{"formula": "hexagonal nickel tin telluride (Ni₂SnTe₂)", "sg": "P6₃/mmc, hexagonal", "xc": "r2SCAN+rVV10", "unit cell volume [Å³]": 206.6, "number of atoms in the cell": 10, "volume per atom [Å³]": 20.66}
{"formula": "orthorhombic rubidium beryllium gold sulfide (RbBeAuS₂)", "sg": "Cccm, orthorhombic", "xc": "r2SCAN", "volume of the unit cell (Z = 4) [Å³]": 460.0}